Computed values

r²SCAN+SOC gives free holes in CaSn₄Te₅ (Immm, No. 71) (remark: The undoped crystal's own electrons and holes change the coefficient by 10 μV/K or more up to 10¹⁸ per cm³ at 600 K and up to 10¹⁹ at 900 K, and the second set's often at heavier doping and lower temperature too. Those values hang on the gap, and on giving electrons and holes the same relaxation time. r2SCAN usually makes a gap too narrow. HSE06 gives these bands a gap of 0.40 eV) a peak thermoelectric power factor per relaxation time at 300 K for a thermopower magnitude of 100 μV/K or more of 2.3 ×10¹⁰ W/(m K² s).